First-principles data

Compound, Symmetry, Method, Remark, Magnetic moment per formula unit [μB]
CrSb2, "I4/mcm, #140", PBEsol+SOC, -, 2.46
AgHgSI, P212121, r²SCAN+rVV10, -, 0.00
PbCl4, "R-3m, #166", GGA-PBE, -, 0.00
rutile MoO2, "P4_2/mnm, #136", LDA, -, 0.64
Ni3ZnGa2, P-3m1, r²SCAN, -, 0.00
Ba3CeSe7, "Imm2, #44", r²SCAN+rVV10, -, 0.00
C12H14N2NiO8, "P-1, #2", r²SCAN+rVV10, -, 2.00
Co3GaAl2In, "C2/m, #12", GGA-PBEsol, another spin order may be lower, 0.83
Al2SiTe, "P-4m2, #115", r²SCAN+rVV10, -, 0.00
TiVO4, "Cmmm, #65", vdW-DF, -, 1.00
PuP2S6, "P4_2/m, #84", r²SCAN+rVV10, -, 0.00
RaWO4, I41/a, GGA-PBE, -, 0.00
RbNp2F11, "Ibam, #72", r²SCAN+U, -, 0.00
Sc2N4Te, Fd-3m, r²SCAN, -, 0.00
SmNiAsO, P4/nmm, r²SCAN, 4f moments left out, 0.00
CoMn2OsO6, "P1, #1", r²SCAN+U, -, 1.0
Sr2Al2O5, "Ima2, #46", r²SCAN+rVV10, -, 0.00
Fe2CoPt, "R3m, #160", BLYP, another spin order may be lower, 7.48
Co3Ni3In2, R3m, GGA-PBEsol, another spin order may be lower, 4.82
SrY3HfN5, "P2/m, #10", r²SCAN, -, 0.00
WMo2Te6, "R3m, #160", optB88-vdW, -, 0.00
Ta2Ir5Mn, "Amm2, #38", BEEF-vdW, another spin order may be lower, 2.62
CoPt15Se16, "Fmmm, #69", r²SCAN, the magnetic order is undecided, 1.00
Rb5RhSeO2, "P4/mmm, #123", DD-r²SCANH, another spin order may be lower, 2.00
LiMoN2, "R3m, #160", r²SCAN+rVV10, the magnetic order is undecided, 0.29
Nb5CuB3, "Pm, #6", r²SCAN, -, 0.00
La8Ti2Nb2W12O51, "P-3, #147", r²SCAN, -, 0.00
(NH4)2NaVF6, Fm-3m, r²SCAN, the magnetic order is undecided, 0.00
CdVO2Se, "P4/mmm, #123", GGA-PBEsol, another spin order may be lower, 0.73
C15 YFe2, Fd-3m, GGA-PBEsol, -, 2.80
Zn4Cr3P8O28Se, "P1, #1", r²SCAN+U, the magnetic order is undecided, 4.00
Tl2MgCl4, "I4/mmm, #139", r²SCAN, -, 0.00